DFT results

r²SCAN run on hexagonal La5ZnSi3 [P-62m, no. 189] finished: bulk elastic modulus = 55 GPa
r2SCAN+U run on olivine LiNiAsO4 finished: mean on-site interatomic force constant (IFC) for Li = 50 N/m, mean on-site interatomic force constant (IFC) for Ni = 184 N/m, mean on-site interatomic force constant (IFC) for As = 782 N/m, mean on-site interatomic force constant (IFC) for O = 263 N/m
MACE-MPA-0 (machine-learned potential) run on CoCuAl5 [R3m] finished: bulk elastic modulus = 97 GPa
r²SCAN run on rhombohedral CaNbO3 [R3c, no. 161] finished: CIELAB lightness L* = 36, a* value = 50, b* (CIELAB color) = 13, metric chroma C*ab = 52